First-principles data

Task: estimate the HSE06 fit to orders result for YMnSiO5 in C2/c (transition: Néel).
Answer: mean-field Néel temperature by the fit to orders in HSE06 35 K, Curie-Weiss temperature by the fit to orders in HSE06 -44 K, magnon bandwidth by the fit to orders in HSE06 5 meV and magnon speed by the fit to orders in HSE06 2.3 km/s